Computed values

We ran r²SCAN+D3(BJ) on PtS₈SnTi₂ [P2/m] and found that its unit cell volume (Z = 1) is 242.3 Å³.
When Cl₆H₆O₂Te [R3̄] is calculated with r²SCAN, the volume of the conventional unit cell (hexagonal axes, Z = 3) is 810.9 Å³.
We ran r²SCAN on In₃MnSr [Pm3̄m] and found that its cell volume V is 136.7 Å³ and its number of formula units Z is 1.
We ran MACE-MPA-0 (machine-learned potential) on magnesium germanium nitride [R3m] and found that its conventional cell volume (hexagonal axes, Z = 3) is 150.2 Å³.
When AlO₃Sn [P3̄1m] is calculated with GGA-PBEsol, the volume of the conventional unit cell (Z = 2) is 138.5 Å³.
We ran r²SCANh on AuCdCsTe₂ [Cccm] and found that its unit-cell volume is 748.6 Å³ and its number of atoms in the cell is 20.
We ran GGA-PBEsol on CdGaSbTe [R3m] and found that its conventional cell volume (hexagonal axes) is 375.0 Å³ and its number of formula units Z is 3.
When zinc-blende gallium monophosphide [F4̄3m] is calculated with PET-OMat-S (machine-learned potential), the unit cell volume is 167.0 Å³ and the number of formula units Z is 4.
When Ag₄Au₅Bi [P3m1] is calculated with HSE, the conventional cell volume is 213.4 Å³ and the number of atoms in the cell is 10.
We ran vdW-DF on SSiY₂ [I4₁/amd] and found that its cell volume V (Z = 4) is 384.6 Å³.
When Al₂In₂N₆ScY [C2] is calculated with PET-OMAD-S (machine-learned potential), the unit-cell volume is 270.4 Å³, the number of formula units Z is 2 and the volume per atom is 11.27 Å³.
When BaSr [Fd3̄m] is calculated with MACE-MPA-0 (machine-learned potential), the cell volume V is 934.1 Å³ and the number of formula units Z is 8.
We ran r²SCAN+rVV10 on In₃₁OsP₃₂ [P4̄3m] and found that its volume of the unit cell is 1617 Å³ and its number of atoms in the cell is 64.
We ran GGA-PBE on L12 Pt₃Ti [Pm3̄m] and found that its cell volume V is 61.49 Å³ and its number of atoms in the cell is 4.
We ran LDA on TaSe2 [Pa-3] and found that its unit cell volume (Z = 4) is 247.5 Å³.
When Ca₂CoNPt [P4/mmm] is calculated with PET-OMat-S (machine-learned potential), the unit cell volume is 87.87 Å³ and the number of formula units Z is 1.
We ran BEEF-vdW on TaFeNi2 [P4/mmm] and found that its volume of the unit cell (4 atoms) is 49.88 Å³.
We ran PET-OMATPES (a learned potential that was trained on r²SCAN), at its own relaxed structure and not DFT's on Si₂Th₃ [P4/mbm] and found that its volume of the conventional unit cell (Z = 2) is 257.2 Å³ and its volume per atom is 25.72 Å³.
When PdCuNiSn [Pmn21] is calculated with MACE-MPA-0 (machine-learned potential), the conventional cell volume (8 atoms) is 116.3 Å³.
We ran MACE-MPA-0 (machine-learned potential) on Al₃Ga₂N₆Sc [P1] and found that its conventional cell volume is 139.1 Å³ and its number of atoms in the cell is 12.
When Cs2PaCl7 [C2/c] is calculated with r²SCAN+rVV10, the unit cell volume (Z = 4) is 1239 Å³.
When Ge₃Ni₂Pd₄ [Amm2] is calculated with r²SCAN, the unit cell volume is 254.0 Å³ and the number of formula units Z is 2.
We ran LDA on tantalum digermanide [Fddd] and found that its unit cell volume is 373.6 Å³ and its number of atoms in the cell is 24.
We ran MACE-MPA-0 (machine-learned potential) on BiSb3Se2Te4 [Imm2] and found that its volume of the unit cell (20 atoms) is 617.3 Å³.
We ran MACE-MPA-0 (machine-learned potential) on Ru4Pt2NiAl7 [P4mm] and found that its volume of the conventional unit cell (14 atoms) is 190.6 Å³.
When Br₆Ca₂Sn [R3̄m] is calculated with r²SCAN+rVV10, the volume of the unit cell (hexagonal axes) is 883.2 Å³ and the number of formula units Z is 3.
When B₄Ru₄Sr [P4₂/n] is calculated with r²SCAN, the cell volume is 227.9 Å³, the number of formula units Z is 2 and the volume per atom is 12.66 Å³.
We ran PET-OMat-S (machine-learned potential) on Ge₄S₃Se [Cmmm] and found that its volume of the unit cell is 332.6 Å³ and its number of formula units Z is 2.
We ran r²SCAN on Al7P2AsSb4 [R3m] and found that its cell volume V (hexagonal axes, 42 atoms) is 1085 Å³.
We ran LDA on 2H-copper scandium oxide [P6₃/mmc] and found that its conventional cell volume (Z = 2) is 97.53 Å³.
When V6FeNi [Pm-3] is calculated with MACE-MPA-0 (machine-learned potential), the cell volume V is 98.51 Å³, the number of formula units Z is 1 and the volume per atom is 12.31 Å³.
When HgV2O6 [Amm2] is calculated with r²SCAN, the unit-cell volume (18 atoms) is 321.2 Å³.